Simulation summary

Calculations on xenotime-type LuAsO₄ with DD-PBE0 yield an absorption edge at α = 10 μm⁻¹ of 7.872 eV, a 589 nm reflectivity of 7.659 %, a refractive index at 589 nm of 1.765, an extinction coefficient at 589 nm of 0.000, a refractive index at 193 nm of 1.977 and an extinction coefficient at 193 nm of 0.000.
Calculations on Zn₃SeS₂ (Cc, #9) with r2SCAN yield a single-crystal elastic constant C46 of -12.5 GPa.